## C4H5AgN4S2 (space group P-1, No. 2)
r2SCAN+rVV10 results
number of electrons in occupied 4d states per Ag atom: 9.9
VBM-referenced center of mass of the occupied Ag 4d partial DOS: -2.58 eV
number of electrons in occupied 2p states per C atom: 2.3
VBM-referenced center of mass of the occupied C 2p partial DOS: -5.77 eV
number of electrons in occupied 2p states per N atom: 3.2
VBM-referenced center of mass of the occupied N 2p partial DOS: -5.22 eV

## La2NiSn6 (space group Amm2, No. 38)
r²SCAN results
number of electrons in occupied 5s states per Sn atom: 1.4
band center ε_5s − EF of occupied Sn states: -7.30 eV
number of electrons in occupied 5p states per Sn atom: 2.6
band center ε_5p − EF of occupied Sn states: -2.60 eV

## CsRb3Mg2Sn2 (space group Pm, No. 6)
r²SCAN results
number of electrons in occupied 5p states per Cs atom: 6.0
VBM-referenced center of mass of the occupied Cs 5p partial DOS: -9.91 eV
number of electrons in occupied 4p states per Rb atom: 6.0
VBM-referenced center of mass of the occupied Rb 4p partial DOS: -12.57 eV
number of electrons in occupied 5s states per Sn atom: 1.7
VBM-referenced center of mass of the occupied Sn 5s partial DOS: -6.37 eV

## Ni4GeP (space group Pnma, No. 62)
r²SCAN results
number of electrons in occupied 3p states per P atom: 3.8
band center ε_3p − EF of occupied P states: -6.39 eV